Simulation summary

Crystal & Symmetry & System & Theory & Remark & Result \\
\hline
tetragonal LiZr$_{4}$N$_{5}$ & I4/m, #87 & - & r2SCAN, for the best-conducting or the mean polarisation & - & energy of the lowest plasmon for the best-conducting or the mean polarisation 2.16 eV \\
NiAs-type TiSe & P63/mmc & Cr substituting for Ti, 1 in 18 & r2SCAN & doubtful: the cells may be in different spin or electronic states, so their differences needn't come from the stated change & substitution energy 0.44 eV \\
triclinic Cu$_{8}$HgCd$_{15}$In$_{7}$BS$_{32}$ & P1, #1 & - & r2SCANh & - & density 4.85 g/cm³; energy above competing phases 30 meV/atom \\
monoclinic HfZr$_{2}$Ni$_{2}$Pt$_{2}$As$_{4}$ & Pm, #6 & - & r2SCAN & - & states at the Fermi level per eV per atom of its element (Hf 5d) 0.30; states at the Fermi level per eV per atom of its element (Zr 4d) 0.42; states at the Fermi level per eV per atom of its element (Ni 3d) 0.38; states at the Fermi level per eV per atom of its element (Pt 5d) 0.14; states at the Fermi level per eV per atom of its element (As 4s) 0.012; states at the Fermi level per eV per atom of its element (As 4p) 0.12 \\
monoclinic Ni$_{2}$VSe$_{4}$ & C2/m, #12 & - & r2SCAN & metallic, and in good metals electrons carry most of the heat & bulk over shear modulus 1.68; longitudinal sound speed 4.60 km/s; transverse sound speed 2.65 km/s; mean sound speed 2.94 km/s; Debye temperature 334 K; minimum lattice thermal conductivity 0.80 W/(m K) \\
orthorhombic strontium magnesium fluoride (SrMgF$_{4}$) & Cmc2$_{1}$, #36 & - & r2SCAN & - & spontaneous polarisation 13.8 μC/cm²; switching barrier upper bound 35.9 meV/atom; polar well depth upper bound 35.9 meV/atom; ideal switching field upper bound 48.2 MV/cm; non-polar reference's energy above the crystal 35.9 meV/atom \\
tetragonal Au$_{2}$CuSbS$_{4}$ & I$\bar{4}$2m, #121 & - & PET-OMAD-S (machine-learned potential) & - & lowest optical phonon at the zone centre (negative if imaginary) 21.38 cm⁻¹ \\
orthorhombic selenium dioxide (SeO$_{2}$) & P2$_{1}$2$_{1}$2$_{1}$, #19 & (011) facet, terminated by O over Se, O and O, from the bulk band edges & HSE06 & - & surface electron affinity 3.30 eV \\